DFT results

* hexagonal BN (#194), interstitial H diffusion, +1 charge state: HSE06 migration barrier within the (0 0 1) plane 0.86 eV
* ordered ferroelectric Hf0.5Zr0.5O2 (#7), interstitial Br diffusion, -1 charge state: r²SCAN (remark: In r2SCAN a form with the displaced host atom further from the guest, or the host further rearranged, lies up to 0.6 eV below the lowest compact form) migration barrier Em in the [1 0 0] direction 1.23 eV, activation barrier for migration along the (0 1 0) plane (upper bound) 1.33 eV, Em (3D, upper bound) 2.20 eV
* rutile SnO2, interstitial Co diffusion, +2 charge state, unpaired electrons: 3: RPA+ on HSE06's orbitals (remark: this method missed its lab check) activation energy for migration along [0 0 1] 0.26 eV
* ZrO2, B migration by the interstitial mechanism, monoclinic, charge +3: r²SCAN (remark: this method missed its lab check) activation energy for migration along [0 0 1] 0.60 eV
* rhombohedral TaLiO3 (#161), interstitial He diffusion, neutral: HSE06 barrier to long-range migration in three dimensions 1.09 eV
* In2O3, Ca migration by the interstitial mechanism, bixbyite, charge +2: CCSD(T) embedded in RPA+ (remark: this method missed its lab check) E_mig for diffusion in three dimensions 1.45 eV
* zinc-blende AlAs, interstitial P diffusion, +1 charge state: r²SCAN E_mig for diffusion in three dimensions 0.68 eV
* orthorhombic Si2N2O (#36), interstitial Au diffusion, +1 charge state: HSE06 migration barrier Em in the [0 0 1] direction 0.54 eV
* hexagonal La2O3 (#164), interstitial K diffusion, +1 charge state: HSE06 migration barrier within the (0 0 1) plane 0.99 eV
* fluorite-type CaF2, vacancy-assisted diffusion of substitutional Al on Ca sites, -1 charge state: RPA+ on r²SCAN's orbitals (remark: this method missed its lab check) E_mig for diffusion in three dimensions 1.67 eV
* zinc-blende InP (#216), interstitial Ti diffusion, +4 charge state: r²SCAN barrier to long-range migration in three dimensions 2.20 eV
* Y2O3 (Ia-3), N migration by the vacancy mechanism, bixbyite, on O's site, paired with a vacancy of O, charge +1: HSE06 barrier to long-range migration in three dimensions 1.40 eV, highest TS energy among impurity hops 1.24 eV